Computed values

MnCr<sub>2</sub>Te<sub>2</sub>Se<sub>2</sub> (R3m)
functional: r2SCAN
theoretical E<sub>g</sub>^dir: 0.77 eV

copper(I) bromide (I4/m)
functional: r2SCAN+D4
theoretical band-gap energy: 0.70 eV
observed: CuBr (γ, cubic, F-43m): band gap = 3.08 eV (direct, at low temperature)

Si<sub>2</sub>AsH (Pnma)
functional: r2SCAN+D4
heat of formation: -0.03 eV atom⁻¹

calcium perchlorate (C2/c)
functional: r2SCAN+rVV10
heat of formation: -0.72 eV atom⁻¹
observed: Ca(ClO4)2 (Pbca): formation enthalpy = -737 kJ/mol (298.15 K)

V5O4F2 (P-3m1), transition: Néel
functional: r2SCAN+U+rVV10 fit to orders, Monte Carlo
Néel temperature T<sub>N</sub> from a fit to the energies of magnetic orderings: 486 K

diamond (carbon), (001) plane strained biaxially by +0.8%
functional: PBEsol
minimum optical phonon frequency ω<sub>min</sub> at the Γ point (imaginary modes negative): 1286 cm-1
average κ<sub>L</sub> at room temperature: 2211 W m-1 K-1
basal-plane (⊥ c) lattice thermal conductivity at room temperature: 2206 W m-1 K-1
phonon thermal conductivity along the c-axis at room temperature: 2220 W m-1 K-1
average lattice thermal conductivity of the isotopically pure crystal at room temperature: 3082 W m-1 K-1
observed: unstrained C (diamond, Fd-3m): thermal conductivity = 2000 W/(m K), thermal conductivity = 2000 W/(m K) (type I), thermal conductivity = 19.5 W/(cm K) (polycrystal, 298 K, CVD, 0.5 mm thick, 30 um grains, steady-state heat flow)

CaZnSi<sub>2</sub>P<sub>4</sub> (Pc)
functional: r2SCAN
crystal density: 2.78 g/cc
formation energy ΔE<sub>cp</sub> relative to the most competing phases: 122 meV per atom
atomisation energy per atom: 3.80 eV atom⁻¹

Na<sub>2</sub>BaCaAs<sub>2</sub> (P4/nmm)
functional: r2SCAN+rVV10
V/N: 27.2 Å^3/atom